| Crystal | Space group | System | Theory | Remark | Result |
|---|---|---|---|---|---|
| Pd4PbSb3 | P-6m2 | - | DFT-r2SCAN | - | mass per unit volume 9.90 g/cm^3; ΔE vs. competing phases 15 meV atom⁻¹; cohesive energy 3.76 eV/atom; electronic density of states at the Fermi level N(EF) 0.37 per eV per atom |
| GaO | P63/mmc | - | DFT-r2SCAN | - | volume 13.0 Å³/atom |
| Y3Zr3NiSb2 | P-62m | - | DFT-PBEsol | - | calculated bandgap 0.00 eV |
| Sn(100) (I41/amd)/VFeSb(110) (F-43m) interface | - | - | r2SCAN+rVV10 with HSE06 band edges | this method failed a lab check: a barrier's change between two metals on one substrate | φBn 0.61 eV; φBp 0.83 eV |
| Y6Pd2LiAg3 | I4mm | - | DFT-r2SCAN | - | volume 23.1 Å³/atom |
| TiAl(101) (P4/mmm) deposited on RuGa2(001) (Fddd), fit 2 | - | - | r2SCAN+rVV10 | - | shortest film–substrate distance 2.65 Å; dipole potential step across the interface 0.107 eV |
| BaGeP2 | I-42d | at 600 K | r2SCAN+rVV10 | - | κL 0.88 W m-1 K-1; isotopically pure lattice thermal conductivity 0.88 W m-1 K-1; κph with boundary scattering for 100 nm grains 0.74 W m-1 K-1; lattice thermal diffusivity 0.55 mm²/s; heat capacity at constant volume (Cv) 1.58 MJ/(m³ K); anharmonic phonon line width in % of frequency (heat-capacity-weighted average) 6.0 |
| Sr2CaSn8 | C2/m | - | DFT-r2SCAN | - | Ca quadrupolar coupling magnitude 1.23 MHz; highest zero-field quadrupole resonance frequency of the Ca nuclei 0.242 MHz |
| CsKB2Br8 | P-3 | - | DFT-HSE06 | - | calculated bandgap 6.06 eV |
| NaBr(110) (Fm-3m) deposited on GdAlO3(100) (Pnma) | - | - | r2SCAN+rVV10 | - | interface separation energy 0.64 J/m²; shortest film–substrate distance 2.36 Å; dipole potential step across the interface -0.13 eV |
| Cs2AgMnCl5 | Cmc21 | - | r2SCAN+U+rVV10 | - | number of electrons in occupied 3p states per Cl atom 5.7; Cl 3p-band center vs. VBM (occupied states) -1.98 eV |
| Ca2MgAl3 | R-3m | - | DFT-PBEsol | - | average DOS within approximately ±0.4 eV of the Fermi level 0.561 states/eV per atom |
| AuHfN | Pmmn | - | DFT-r2SCAN | - | CIELAB lightness 70; CIELAB a* 6; yellowness (b*) 9; CIELAB chroma C* 11 |
| K2AgVSe4 | Fddd | - | r2SCAN+rVV10 | - | average QTAIM charge of K 0.83 e; average QTAIM charge of Ag 0.23 e; average QTAIM charge of V 1.41 e; average QTAIM charge of Se -0.82 e |
| CoAl6 | Cmcm | - | DFT-r2SCAN | - | R(450 nm) 64 %; R(550 nm) 69 %; R(633 nm) 71 %; R(650 nm) 71 % |
| HfTiO4 | P21212 | - | DFT-r2SCAN | signs depend on the cell's orientation | SHG coefficient d14 -2.93 pm/V |
| Cs2P2S6 | Immm | - | DFT-r2SCAN | - | calculated Eg^dir 2.23 eV |
| Pt6Ni5Zn | Immm | - | PET-OMat-S (machine-learned potential) | without LO-TO splitting | highest-frequency Γ mode without LO–TO splitting 230 cm⁻¹ |
| zircon-type YVO4 | - | positive charge carriers (holes) | r2SCAN+SOC | - | maximum PF/τ at 300 K 14 ×10¹⁰ W/(m K² s); maximum PF/τ at 600 K 37 ×10¹⁰ W/(m K² s); maximum PF/τ at 900 K 51 ×10¹⁰ W/(m K² s) |
| 3R-AgRhO2 | - | F_O, in the growth that favours it most | r2SCAN with HSE06 band edges | further charges may be stable | formation energy for EF in the middle of the band gap 1.34 eV |
| Pb3Bi(PO4)3 | Cc | - | HSE06+D3 | - | calculated bandgap 5.15 eV |
| Li5NbP3 | Imm2 | - | DFT-r2SCAN | - | mass per unit volume 2.37 g/cm^3; ΔE vs. competing phases 79 meV atom⁻¹; cohesive energy 3.49 eV/atom; electronic density of states at the Fermi level N(EF) 0.08 per eV per atom |
| BaHgSe2 | Pmc21 | - | r2SCAN+rVV10 | - | energy spacing of the two uppermost valence bands 0.01 eV |
| BaCa2MgSi2O8 | P-3m1 | - | r2SCAN+SOC | - | valence-band spin splitting 0.00 meV; valence-band spin-splitting constant 0.00 eV Å; spin-orbit-induced spin splitting in the conduction band 0.00 meV; SOC-induced spin-splitting parameter α (conduction band) 0.00 eV Å |
| ScOCl | Pmmn | N on O's site | r2SCAN+rVV10 with HSE06 band edges | - | triple donor level (2+/3+) below Ec 5.86 eV; transition level (0/2+) above Ev 1.23 eV; transition level (0/2+) below Ec 4.77 eV; acceptor level (−/0) above Ev 1.77 eV; acceptor level (−/0) below Ec 4.22 eV |
| Ag2Zn5Al | Pbam | - | DFT-r2SCAN | - | volume 15.1 Å³/atom |
| YNiO3 | Pnma | - | DFT-r2SCAN | - | calculated Eg^dir 0.41 eV |
| Rb4Fe2O5 | C2/c | - | r2SCAN+U | - | ratio of bulk to shear moduli (K/G) 2.48; longitudinal sound velocity 3.86 km s⁻¹; shear wave velocity 1.98 km s⁻¹; Debye sound velocity vD 2.22 km s⁻¹; θD 243 K; minimum lattice thermal conductivity 0.59 W m-1 K-1 |
| LiMnFeF6 | P321 | - | r2SCAN+U | - | rms vibrational amplitude of lithium along a single axis at T = 0 K 0.093 Å; rms vibrational amplitude of manganese along a single axis at T = 0 K 0.045 Å; rms vibrational amplitude of iron along a single axis at T = 0 K 0.042 Å; rms vibrational amplitude of fluorine along a single axis at T = 0 K 0.064 Å |
| PrNi9Si2 | I41/amd | - | DFT-r2SCAN | - | CIELAB lightness 85; CIELAB a* -1; yellowness (b*) 4; CIELAB chroma C* 4 |
| 4H SiC(11-20) on Pna21 ZnGeN2(010) | - | - | r2SCAN+rVV10 | - | interface separation energy 4.41 J/m²; shortest film–substrate distance 1.73 Å; dipole potential step across the interface 0.511 eV |
| MgMnO2 | R-3m | - | r2SCAN+U | - | ratio of bulk to shear moduli (K/G) 1.73; longitudinal sound velocity 7.95 km s⁻¹; shear wave velocity 4.54 km s⁻¹; Debye sound velocity vD 5.05 km s⁻¹; θD 694 K; minimum lattice thermal conductivity 2.0 W m-1 K-1 |